Simulation summary

orthorhombic LiNi₂O₄ (space group Imma)
functional: r2SCAN
volume of the conventional unit cell: 257.9 Å³
number of atoms in the cell: 28

tetragonal Ag₄Mg₅Al (space group P4/mmm)
functional: PBEsol
unit cell volume: 180.3 Å³
number of formula units Z: 1
volume per atom: 18.03 Å³

half-Heusler ErPdBi
functional: r2SCAN
conventional cell volume: 297.0 Å³
number of formula units Z: 4

tetragonal HfNbO₄ (space group I4₁/a)
functional: PBE
volume of the unit cell: 270.4 Å³
number of atoms in the cell: 24
volume per atom: 11.26 Å³